DFT results

Crystal & Symmetry & Method & Unit cell volume [Å³] & Number of formula units Z & Volume per atom [Å³] \\
\hline
Cu$_{2}$AgSn$_{2}$ & P3m1 & RPBE & 99.99 & 1 & 20.00 \\